Computed values

| Formula | Space group | Functional | Result |
|---|---|---|---|
| Ir₂BeAl | P4/mmm, no. 123 | DFT-r2SCAN | unit-cell volume (Z = 1) 48.48 Å³; volume per atom 12.12 Å³ |
| chalcopyrite AgGaTe₂ | - | DFT-HSE06 | unit-cell volume (16 atoms) 493.6 Å³ |